{"formula": "CuAu3Ga3AlTe8", "sg": "P-4", "case": "temperature: 600, bands: hse06, carriers: holes, doping: 19", "xc": "AMSET without the carriers' screening of phonons (r2SCAN's bands fitted to HSE06's, with spin-orbit coupling)", "p-type carrier mobility at 600 K computed with AMSET [cm2/V·s]": 72, "hole mobility μh at 600 K along the second-highest-mobility axis (AMSET) [cm2/V·s]": 68, "fraction of hole scattering due to polar phonons in the pure crystal at 600 K [%]": 94, "Fröhlich scattering rate for holes in the pristine material at 600 K [per ps]": 49.7, "hole mobility at p = 10¹⁹ cm⁻³ and 600 K (AMSET) [cm2/V·s]": 59, "AMSET electrical conductivity at 600 K for a hole concentration of 10¹⁹ cm⁻³ [S/cm]": 94}